## YMg₁₁In (#12)
DFT (r2SCAN) results
optical absorption per unit volume of a small spherical particle in water between 400 and 700 nm: 8.9 μm²/μm³
optical absorption per unit volume of a small spherical particle in water between 700 and 1350 nm: 2.5 μm²/μm³

## La₆As₅Te (#12)
r2SCAN+rVV10 results
optical absorption per unit volume of a small spherical particle in water between 400 and 700 nm: 9.7 μm²/μm³
optical absorption per unit volume of a small spherical particle in water between 700 and 1350 nm: 1.9 μm²/μm³

## PdTe2 (Cmce)
r2SCAN+rVV10 results
optical absorption per unit volume of a small spherical particle in water between 400 and 700 nm: 16 μm²/μm³
optical absorption per unit volume of a small spherical particle in water between 700 and 1350 nm: 4.1 μm²/μm³

## LaY₂Te₃ (#71)
r2SCAN+rVV10 results
optical absorption per unit volume of a small spherical particle in water between 400 and 700 nm: 25 μm²/μm³
optical absorption per unit volume of a small spherical particle in water between 700 and 1350 nm: 18 μm²/μm³

## CuGeSiP₃ (#8)
DFT (r2SCAN) results
optical absorption per unit volume of a small spherical particle in water between 400 and 700 nm: 4.8 μm²/μm³
optical absorption per unit volume of a small spherical particle in water between 700 and 1350 nm: 0.81 μm²/μm³

## BaCu2Al2 (I4/mmm)
DFT (r2SCAN) results
optical absorption per unit volume of a small spherical particle in water between 400 and 700 nm: 19 μm²/μm³
optical absorption per unit volume of a small spherical particle in water between 700 and 1350 nm: 5.1 μm²/μm³

## Ca₅PtAu₄ (#123)
DFT (r2SCAN) results
optical absorption per unit volume of a small spherical particle in water between 400 and 700 nm: 36 μm²/μm³
optical absorption per unit volume of a small spherical particle in water between 700 and 1350 nm: 7.4 μm²/μm³

## Mg₂Pd₄SnBi (#166)
DFT (r2SCAN) results
optical absorption per unit volume of a small spherical particle in water between 400 and 700 nm: 19 μm²/μm³
optical absorption per unit volume of a small spherical particle in water between 700 and 1350 nm: 8.2 μm²/μm³

## TbPdSb₂ (#129)
DFT (r2SCAN) results
optical absorption per unit volume of a small spherical particle in water between 400 and 700 nm: 20 μm²/μm³
optical absorption per unit volume of a small spherical particle in water between 700 and 1350 nm: 5.2 μm²/μm³

## Mg₄Au₂Sn (#166)
DFT (r2SCAN) results
optical absorption per unit volume of a small spherical particle in water between 400 and 700 nm: 12 μm²/μm³
optical absorption per unit volume of a small spherical particle in water between 700 and 1350 nm: 3.3 μm²/μm³

## Sc₆AsS₄ (#63)
DFT (r2SCAN) results
optical absorption per unit volume of a small spherical particle in water between 400 and 700 nm: 35 μm²/μm³
optical absorption per unit volume of a small spherical particle in water between 700 and 1350 nm: 7.2 μm²/μm³

## chalcopyrite CdSnSb₂
r2SCAN+rVV10 results
optical absorption per unit volume of a small spherical particle in water between 400 and 700 nm: 9.6 μm²/μm³
optical absorption per unit volume of a small spherical particle in water between 700 and 1350 nm: 3.1 μm²/μm³

## ScNi₆Zn₆ (#71)
DFT (r2SCAN) results
optical absorption per unit volume of a small spherical particle in water between 400 and 700 nm: 18 μm²/μm³
optical absorption per unit volume of a small spherical particle in water between 700 and 1350 nm: 3.7 μm²/μm³

## Cs₄AuSe (#141)
DFT (r2SCAN) results
optical absorption per unit volume of a small spherical particle in water between 400 and 700 nm: 5.2 μm²/μm³
optical absorption per unit volume of a small spherical particle in water between 700 and 1350 nm: 9.8 μm²/μm³

## LaIr2B2N (I4/mmm)
DFT (r2SCAN) results
optical absorption per unit volume of a small spherical particle in water between 400 and 700 nm: 11 μm²/μm³
optical absorption per unit volume of a small spherical particle in water between 700 and 1350 nm: 6.2 μm²/μm³

## Au₅Bi₄ (#139)
DFT (r2SCAN) results
optical absorption per unit volume of a small spherical particle in water between 400 and 700 nm: 12 μm²/μm³
optical absorption per unit volume of a small spherical particle in water between 700 and 1350 nm: 3.2 μm²/μm³

## Sc₄Te₅Se (#12)
r2SCAN+rVV10 results
optical absorption per unit volume of a small spherical particle in water between 400 and 700 nm: 14 μm²/μm³
optical absorption per unit volume of a small spherical particle in water between 700 and 1350 nm: 1.9 μm²/μm³

## BaAl₂Si₂ (#62)
DFT (r2SCAN) results
optical absorption per unit volume of a small spherical particle in water between 400 and 700 nm: 6.6 μm²/μm³
optical absorption per unit volume of a small spherical particle in water between 700 and 1350 nm: 1.3 μm²/μm³

## La₂Zn₅In₃ (#72)
DFT (r2SCAN) results
optical absorption per unit volume of a small spherical particle in water between 400 and 700 nm: 14 μm²/μm³
optical absorption per unit volume of a small spherical particle in water between 700 and 1350 nm: 5.8 μm²/μm³

## Ag15InGa4 (P4/mmm)
DFT (r2SCAN) results
optical absorption per unit volume of a small spherical particle in water between 400 and 700 nm: 26 μm²/μm³
optical absorption per unit volume of a small spherical particle in water between 700 and 1350 nm: 1.3 μm²/μm³

## Zr₂TaZn₆ (#191)
DFT (r2SCAN) results
optical absorption per unit volume of a small spherical particle in water between 400 and 700 nm: 16 μm²/μm³
optical absorption per unit volume of a small spherical particle in water between 700 and 1350 nm: 4.9 μm²/μm³

## CaRhGa4 (Cmcm)
DFT (r2SCAN) results
optical absorption per unit volume of a small spherical particle in water between 400 and 700 nm: 16 μm²/μm³
optical absorption per unit volume of a small spherical particle in water between 700 and 1350 nm: 3.9 μm²/μm³

## CaCuAu (C2/m)
DFT (r2SCAN) results
optical absorption per unit volume of a small spherical particle in water between 400 and 700 nm: 25 μm²/μm³
optical absorption per unit volume of a small spherical particle in water between 700 and 1350 nm: 7.7 μm²/μm³

## PtAg₂Zn₅ (#139)
DFT (r2SCAN) results
optical absorption per unit volume of a small spherical particle in water between 400 and 700 nm: 22 μm²/μm³
optical absorption per unit volume of a small spherical particle in water between 700 and 1350 nm: 2.1 μm²/μm³